When a Na–Cl defect pair (Na_Cd–Cl_Te) in cadmium(II) telluride (CdTe) is calculated with HSE06, the binding energy for EF at the VBM (positive means attraction) is 0.89 eV, the binding energy for EF at midgap (positive means attraction) is 0.89 eV, the binding energy for EF at the CBM (positive means attraction) is 0.89 eV and the binding energy for neutral pair from neutral constituents (positive means attraction) is 2.41 eV.

When the (11-20) surface of YCo3B2 (P6/mmm) (ending in 2 Co over YCoB2 and, on the other side, ending in YCoB2 over 2 Co) is calculated with r²SCAN, the surface energy γ̄ (mean of top and bottom surfaces) is 2.84 J/m2 and the mean tensile surface stress averaged over in-plane directions is -1.8 N/m.

We ran r²SCAN+rVV10 on BiAlO3 (11-20) (R3c) grown on Ta2O5 (100) (C2/c) and found that its shortest interatomic distance across the interface is 1.98 Å.

When Ca2GaS5Sc (#36) is calculated with r²SCAN shifted to the HSE06 gap, the photon energy at which the direct absorption coefficient reaches 1 μm⁻¹ is 3.24 eV, the calculated blueshift of the absorption onset from the bandgap is 0.48 eV, the photon energy at which the direct absorption coefficient reaches 10 μm⁻¹ is 3.84 eV, the direct absorption coefficient at 589 nm is 0.00 per μm and the theoretical maximum power conversion efficiency of a 0.5 μm thick solar cell from direct absorption is 2.4 %.

We ran r²SCAN+SOC on BBa2HN2 (#62) and found that its valence-band spin splitting is 0.00 meV, its linear spin-splitting coefficient for holes is 0.00 eV Å, its spin splitting ΔCB is 0.00 meV and its spin-splitting parameter α of the conduction band is 0.00 eV Å.

When LaMg4Ni2 (#136) is calculated with r²SCAN (remark: metallic, and in good metals electrons carry most of the heat), the K/μ is 2.52, the longitudinal wave velocity is 4.53 km/s, the sound velocity vT (shear mode) is 2.31 km/s, the average acoustic velocity is 2.59 km/s, the Debye temperature θD is 283 K and the minimum lattice thermal conductivity is 0.69 W/m-K.

When Co2NiO4Si (#8) is calculated with r²SCAN+U, the nearest-neighbour Si–O distance is 1.62 Å, the nearest-neighbour Ni–O distance is 1.94 Å and the nearest-neighbour Co–O distance is 2.03 Å.

When diffusion of the F_O-V_O complex in bixbyite diindium trioxide (q=+3) is calculated with r²SCAN (remark: The guest and the vacancy have formal charges of one sign, so they may repel, and be kept together only by the definition; this method missed its lab check), the migration barrier in all three dimensions is 1.07 eV.

We ran r²SCAN+SOC on indium(II) sulfide (InS) (#160) and found that its intrinsic conductivity normalised by the relaxation time τ at 900 K is 0.0022 ×10¹⁸ per Ω m s.

When Co3Fe4O24P6 (#2) is calculated with r²SCAN+U, the B0 is 124 GPa.

When F6PdSr (#225) is calculated with EV93, the relative permittivity εr (electronic contribution, averaged over directions) is 2.223, the direction-averaged n(0) is 1.491 and the linear birefringence (e-ray index minus o-ray index) is 0.000.

We ran r²SCAN on YHfNi10 (Pmmm) and found that its unscreened plasma frequency is 3.88 eV, its √⟨v_F²⟩ is 3.27 ×10⁵ m/s, its bulk resistivity × electron mean free path is 12.3 ×10⁻¹⁶ Ω m², its lowest free-carrier plasma energy is 3.44 eV, its maximum Drude plasma frequency is 4.27 eV and its resistivity scaling figure of merit ρλ for the best axis is 10.2 ×10⁻¹⁶ Ω m².

We ran r²SCAN on LaMnO6SbSr (#7) and found that its ΔHf is -2.6 eV/atom.

We ran r²SCAN on Ga4NiRh2Y (#166) and found that its C_abs/V of a small sphere in water (400–700 nm) is 21 μm²/μm³ and its C_abs/V of a small sphere in water (700–1350 nm) is 6.1 μm²/μm³.

We ran r²SCAN on alpha-CaAlF5 (C2/c) (at 300 K) and found that its lattice thermal conductivity is 4.7 W/m-K, its isotopically pure lattice thermal conductivity is 4.7 W/m-K, its lattice thermal conductivity of a polycrystal with 100 nm grains is 3.9 W/m-K, its lattice thermal diffusivity (D_lat) is 1.8 mm²/s, its heat capacity at constant volume (Cv) is 2.54 MJ/(m³ K) and its heat-capacity-weighted mean anharmonic linewidth relative to frequency (%) is 3.8.

We ran PBE0 on a Hf–Hf defect pair (Hf_Al–Hf_Al) in theta-aluminum(III) oxide and found that its binding energy for Hf_Al^+1 + Hf_Al^+1 ⇌ (Hf_Al-Hf_Al)^+2 (positive means attraction) is -0.40 eV, its binding energy for Hf_Al^0 + Hf_Al^+1 ⇌ (Hf_Al-Hf_Al)^+1 (positive means attraction) is 0.52 eV and its binding energy for Hf_Al^0 + Hf_Al^0 ⇌ (Hf_Al-Hf_Al)^0 (positive means attraction) is 0.96 eV.

We ran r²SCAN on La4CuAg (P4/mmm) and found that its hyperbolic spectral bandwidth Δ(ħω) is 0.00 eV and its average interband dielectric loss factor ε″ over the 800–2500 nm band is 36.

When Bi2CsKO4 (#5) is calculated with r²SCAN, the calculated smallest direct gap is 2.55 eV and the calculated band gap including spin-orbit coupling is 2.45 eV.

We ran r²SCAN on LaSc2Y5 (#55) and found that its shortest Sc–Sc bond length is 3.31 Å, its nearest-neighbour Y–Sc distance is 3.44 Å, its shortest Y–Y bond length is 3.48 Å and its nearest-neighbour La–Y distance is 3.52 Å.

When CeIrSb (#62) is calculated with r²SCAN, the Ce 5d projected DOS at the Fermi level (states/eV per Ce atom) is 0.38, the Ce 4f projected DOS at the Fermi level (states/eV per Ce atom) is 1.96, the Ir 5d projected DOS at the Fermi level (states/eV per Ir atom) is 0.39, the Sb 5s projected DOS at the Fermi level (states/eV per Sb atom) is 0.021 and the Sb 5p projected DOS at the Fermi level (states/eV per Sb atom) is 0.29.

When FrInSe2 (#166) is calculated with GGA-PBEsol, the θD^el is 170.7 K.

When C13H13ClO5 (#5) is calculated with r²SCAN+rVV10, the electron effective mass mn* (density of states) is 16 m0, the 300 K effective density of conduction-band states NC is 1.6e+21 per cm³, the energy offset of the second conduction band from the first is 0.03 eV, the hole effective mass is 25 m0, the density of states effective mass of holes is 15 m0 and the valence-band effective DOS at 300 K is 1.4e+21 per cm³.

We ran HSE06 on MgMnO12V4 (#1) and found that its calculated band gap is 2.3 eV.

When CsAlSe2 (C2/c) is calculated with HSEsol, the calculated band gap is 3.6 eV.

When GaSbY4 (#15) is calculated with r²SCAN, the density of states at the Fermi energy is 0.65 per eV per atom.

We ran r²SCAN on Cd2GeP4Si (#82) and found that its max. EO coefficient rij is 4.39 pm/V, its maximum n³r is 143 pm/V and its maximum electro-optic figure of merit n³r/ε (ε along the field) is 11.3 pm/V.

When HfCo2B2 (I4/mmm) is calculated with r²SCAN, the ρ is 10.56 g/cc, the E_compound − E_competing phases is 14 meV/atom, the cohesion energy is 6.27 eV/atom and the DOS(EF) is 0.32 per eV per atom.

When LaNi (#63) is calculated with r²SCAN, the La 5d projected DOS at the Fermi level (states/eV per La atom) is 0.90, the La 4f projected DOS at the Fermi level (states/eV per La atom) is 0.084 and the Ni 3d projected DOS at the Fermi level (states/eV per Ni atom) is 0.31.

When Cl3FrNi (#194) is calculated with r²SCAN+U+rVV10, the chlorine electric field gradient (Vzz) is -8.57 ×10²¹ V/m², the asymmetry parameter of the electric field gradient at Cl is 0.44, the Cl quadrupolar coupling constant CQ (absolute value) is 16.9 MHz and the highest zero-field quadrupole resonance frequency of the Cl nuclei is 8.74 MHz.

We ran OFR2 on Al3B2P3As2 (R3m) (-0.75% biaxial strain in the (0001) plane) and found that its total energy per atom referenced to zero strain is 1.388 meV/atom and its mean in-plane stress σ∥ (positive = tensile) is -1.539 GPa.

We ran r²SCAN on AuNi3PtSc (#160) and found that its ΔHf is -0.5 eV/atom.

When Br2Te2Zr (#12) is calculated with r²SCAN+SOC, the valence-band spin splitting is 0.00 meV, the linear spin-splitting coefficient for holes is 0.00 eV Å, the spin splitting ΔCB is 0.00 meV and the spin-splitting parameter α of the conduction band is 0.00 eV Å.